{"compound": "V5Ru6As", "space_group": "Immm", "method": "r²SCAN", "field gradient Vzz (As) [×10²¹ V/m²]": -2.85, "field gradient's asymmetry (As)": 0.70, "quadrupole coupling size (As) [MHz]": 21.4, "highest NQR line (As) [MHz]": 11.6}
{"compound": "SnAl3Ni12", "space_group": "P4/mmm", "method": "r²SCAN", "field gradient Vzz (Sn) [×10²¹ V/m²]": 2.64, "field gradient's asymmetry (Sn)": 0.00}
{"compound": "Sr2NiPdGa4", "space_group": "Amm2", "method": "r²SCAN", "field gradient Vzz (Ni) [×10²¹ V/m²]": -2.93, "field gradient's asymmetry (Ni)": 0.56, "quadrupole coupling size (Ni) [MHz]": 11.5, "highest NQR line (Ni) [MHz]": 6.04, "field gradient Vzz (Pd) [×10²¹ V/m²]": 8.11, "field gradient's asymmetry (Pd)": 0.18}
{"compound": "Zn4Se3S", "space_group": "P-43m", "method": "r²SCAN", "field gradient Vzz (Zn) [×10²¹ V/m²]": -0.44, "field gradient's asymmetry (Zn)": 0.00, "quadrupole coupling size (Zn) [MHz]": 1.29, "highest NQR line (Zn) [MHz]": 0.387, "field gradient Vzz (Se) [×10²¹ V/m²]": -3.06, "field gradient's asymmetry (Se)": 0.00}
{"compound": "Pd3Hf3Sb4", "space_group": "I-43d", "method": "r²SCAN", "field gradient Vzz (Hf) [×10²¹ V/m²]": 4.51, "field gradient's asymmetry (Hf)": 0.00, "quadrupole coupling size (Hf) [MHz]": 367, "highest NQR line (Hf) [MHz]": 78.7, "field gradient Vzz (Sb) [×10²¹ V/m²]": -12.3, "field gradient's asymmetry (Sb)": 0.00}
{"compound": "ZnAg2Cl5", "space_group": "C2/c", "method": "r2SCAN+rVV10", "field gradient Vzz (Zn) [×10²¹ V/m²]": -1.41, "field gradient's asymmetry (Zn)": 0.93, "quadrupole coupling size (Zn) [MHz]": 4.15, "highest NQR line (Zn) [MHz]": 1.11}
{"compound": "Hf6Si2P", "space_group": "P-62m", "method": "r²SCAN", "field gradient Vzz (Si) [×10²¹ V/m²]": 1.90, "field gradient's asymmetry (Si)": 0.00, "field gradient Vzz (P) [×10²¹ V/m²]": -2.72, "field gradient's asymmetry (P)": 0.00}
{"compound": "NaTl3Cu4Te2O12", "space_group": "C2/m", "method": "r2SCAN+U", "field gradient Vzz (Na) [×10²¹ V/m²]": -1.02, "field gradient's asymmetry (Na)": 0.67, "quadrupole coupling size (Na) [MHz]": 2.58, "highest NQR line (Na) [MHz]": 1.38, "field gradient Vzz (Cu) [×10²¹ V/m²]": -14.5, "field gradient's asymmetry (Cu)": 0.21}